Computed values

At the rVV10 level, AgCuAuSn [Pmmm] shows a unit cell volume of 73.60 Å³ and a number of atoms in the cell of 4.